Computed values

[r²SCAN+DMFT at 600 K with a fixed double counting] tetragonal Fe2NiB in I-4, No. 82: DMFT-calculated visible light transmission (VLT) through a 10 nm metal layer = 21 %, paramagnetic gap from the DMFT optics calculation = 0.0 eV, DMFT optical spectral weight below 0.5 eV relative to band theory = 95 %, DMFT absorption coefficient at 5000 nm = 29.1 per μm, DMFT reflectance at 5000 nm = 84 %, solar-weighted absorptance of a smooth, flat surface from dynamical mean-field theory = 35.4 %